Simulation summary

Formula & Symmetry & Theory & Result \\
\hline
BaZrP2 & R-3m & DFT (LDA) & unit-cell volume (hexagonal axes, 12 atoms) 281.1 Å³; volume per atom 23.43 Å³ \\
zinc-blende CdSe & F-43m & PET-OMat-S (machine-learned potential) & unit-cell volume 239.2 Å³; number of formula units Z 4 \\
mercury tin bismuth arsenide HgSnBiAs & I2$_1$2$_1$2$_1$ & DFT-r2SCAN & unit-cell volume (16 atoms) 529.4 Å³ \\
cadmium tin sulfide Cd$_2$SnS$_3$ & Immm & DFT-r2SCAN & unit-cell volume (Z = 2) 260.4 Å³; volume per atom 21.70 Å³ \\
gadolinium aluminum oxide Gd$_3$AlO & Pm-3m & DFT-r2SCAN & unit-cell volume (Z = 1) 109.3 Å³ \\
FeRu4Al3 & P4/mmm & DFT-r2SCAN & unit-cell volume 105.4 Å³; number of formula units Z 1 \\
ordered Sb$_4$Se$_{0.5}$S$_{2.5}$ & C2/m & rev-vdW-DF2 & unit-cell volume 739.5 Å³; number of atoms in the cell 28 \\
Mg5PdGa & P4/mmm & revTPSS & unit-cell volume 139.8 Å³; number of atoms in the cell 7 \\
scandium bismuth telluride Sc$_4$BiTe$_4$ & C2/m & PET-MAD-S 1.6 (machine-learned potential) & unit-cell volume 514.6 Å³; number of atoms in the cell 18; volume per atom 28.59 Å³ \\
MgScZr2 & Pmm2 & DFT (LDA) & unit-cell volume (Z = 1) 86.46 Å³ \\
Au-Cu compound AuCu & P-6m2 & PET-OMAD-S (machine-learned potential) & unit-cell volume 29.04 Å³; number of atoms in the cell 2; volume per atom 14.52 Å³ \\
zinc indium oxide Zn$_3$In$_2$O$_6$ & R3m & DFT (LDA) & unit-cell volume (hexagonal axes, Z = 3) 411.4 Å³; volume per atom 12.47 Å³ \\
La-Cd-Al compound La$_2$CdAl$_3$ & Pmma & DFT-r2SCAN & unit-cell volume (12 atoms) 279.2 Å³ \\
chalcopyrite copper indium telluride & - & CHGNet 0.3.0 (machine-learned potential) & unit-cell volume (Z = 4) 498.8 Å³; volume per atom 31.17 Å³ \\
Hf-Fe compound Hf$_3$Fe & Cmcm & DFT-PBEsol & unit-cell volume 298.8 Å³; number of atoms in the cell 16 \\
AsGa$_2$P & Cm & WC & unit-cell volume 523.4 Å³; number of formula units Z 6 \\
hafnium tantalum carbide Hf$_5$Ta$_7$C$_8$ & R3m & DFT-r2SCAN & unit-cell volume (hexagonal axes, 60 atoms) 806.4 Å³; volume per atom 13.44 Å³ \\
Np-In compound NpIn$_3$ & Pm-3m & DFT-r2SCAN & unit-cell volume 99.80 Å³; number of formula units Z 1 \\
strontium gold oxide SrAuO$_2$ & C2/m & DFT-r2SCAN & unit-cell volume (16 atoms) 254.2 Å³ \\
Sc-Au compound ScAu$_5$ & P-62m & DFT-r2SCAN & unit-cell volume 107.3 Å³; number of formula units Z 1 \\
Na$_3$S$_6$Se$_2$TlY$_4$ & R-3m & DFT-r2SCAN & unit-cell volume (hexagonal axes, 48 atoms) 1182 Å³ \\
La4SbAs3 & Pm-3m & DFT-PBE & unit-cell volume (8 atoms) 249.2 Å³; volume per atom 31.15 Å³ \\
Ca-Os-Al compound CaOs$_4$Al$_8$ & I4/mmm & DFT-r2SCAN & unit-cell volume (Z = 2) 411.1 Å³ \\
titanium tantalum vanadium nitride TiTa$_2$V$_3$N$_6$ & P3m1 & DFT-r2SCAN & unit-cell volume (12 atoms) 114.2 Å³ \\